{"formula": "VBi2Te5", "sg": "P-3m1, #164", "xc": "r2SCAN+rVV10", "remark": "the magnetic order is undecided", "net magnetic moment μ [μ_B/atom]": 0.38}
{"formula": "Mg4KAs3", "sg": "R-3m, #166", "xc": "PET-MAD-S 1.6 (machine-learned potential)", "lowest zone-center optical phonon frequency (negative if imaginary) [cm-1]": 70.36}